According to r2SCAN, platinum in aluminum at 500 K has a grain boundary segregation free energy of -0.591 eV, an E_seg at the most stable site of -0.788 eV and a change in crystal volume due to one solute atom of -4.757 Å3.